Calculated properties

At the r2SCAN level, B2 MnZn (Pm-3m, cubic) shows a volume of the conventional unit cell of 28.18 Å³ and a number of formula units Z of 1.
According to r2SCAN+rVV10, Ba2SrBi2 (Cmc21, orthorhombic) has a volume of the conventional unit cell of 904.6 Å³ and a number of atoms in the cell of 20.
According to PBEsol, LiTaO3 (Cmcm) has a volume of the conventional unit cell of 279.5 Å³, a number of formula units Z of 4 and a volume per atom of 13.97 Å³.
According to SOGGA, CaMgH2N2 (Pnnm) has a volume of the conventional unit cell (12 atoms) of 110.9 Å³.
According to r2SCAN+D3(BJ), MgZn5Se6 (Cm) has a volume of the conventional unit cell (24 atoms) of 550.5 Å³.
According to r2SCAN, CdMg2SSe2 (Imm2, orthorhombic) has a volume of the conventional unit cell (12 atoms) of 310.1 Å³.
According to PBE+D3(BJ), ZrSnSe4 (P-3m1) has a volume of the conventional unit cell of 150.1 Å³ and a number of formula units Z of 1.
At the r2SCAN level, K2HgZn2H6 (P-1) shows a volume of the conventional unit cell (11 atoms) of 207.2 Å³.